Calculated properties

| Formula | Symmetry | System | Functional | Remark | Result |
|---|---|---|---|---|---|
| Nb₂VAu₂ | I4/mmm, #139 | - | MACE-MPA-0 (machine-learned potential) | - | G_VRH 46.36 GPa; Young's modulus (Voigt–Reuss–Hill average) 127.1 GPa; c11 212.4 GPa; c12 157.7 GPa; c13 137.3 GPa; c33 196.8 GPa |
| Ti₄CAs₂N | P3̄m1, #164 | - | r2SCAN | - | L* 76; a* (CIELAB colour) 1; b* (CIELAB color) 2; C*_ab 2 |
| Al₂S₃ | I4₁/amd, #141 | free carriers (electrons) | r2SCAN + spin-orbit coupling | - | highest power factor normalised by the relaxation time at 300 K with a Seebeck coefficient of magnitude no less than 100 microvolts per K 6.4 ×10¹⁰ W/(m K² s) |
| BaSnGe₃O₉ | P6̄c2, #188 | - | r2SCAN | - | E_hull 7 meV per atom; cohesive energy E_c 5.13 eV per atom; ρ_calc 4.79 g/cm³; formation energy per atom including spin-orbit coupling -2.087 eV per atom |
| Cd₂HgZnS₄ | Pm, #6 | +3% (001) biaxial strain | LDA | - | hole eff. mass (directional harmonic avg.) 0.268 m_e; strain energy E_s 11.72 meV per atom; mean in-plane stress σ_∥ (positive = tensile) 2.719 GPa |
| GdZnSn₂ | P4/nmm, #129 | - | PBEsol | - | electron-phonon resistivity at 300 K 32.0 μΩ cm |
| Ca₄In₃Al | P4/mmm, #123 | - | r2SCAN | - | wavelength at the reflectance minimum 520 nm; dip reflectance 50 % |
| Co(0001) on Si2N2O(110) (sinoite structure) | - | - | r2SCAN+rVV10 | this method failed its lab check | ideal work of separation 2.05 J/m²; work of adhesion (capped at twice the metal surface energy) 2.05 J/m²; wetting angle θ 101 ° |
| HfPd2Au | P4/mmm | - | r2SCAN | - | formation energy -0.68 eV per atom |
| Sr₂Pd₂Ag | C2/m, #12 | - | GAM | - | cell volume per atom 27.3 A^3/atom |
| AlₓTi₁₋ₓN (x = 0.75) | P6₃mc, #186 | random solid solution | r2SCAN | - | cell volume per atom 10.8 A^3/atom |
| La₂Ag₃InAl₄ | P4̄m2, #115 | - | r2SCAN | - | unscreened plasma energy of the conduction electrons 4.50 eV; unscreened plasma energy (minimum over polarisation directions) 3.40 eV; energy of the lowest plasmon mode 12.25 eV; plasmonic figure of merit −ε′/ε″ at 633 nm 0.00; solar absorptivity of the opaque material 42 %; visible light transmission (VLT) through a 10 nm film 25 % |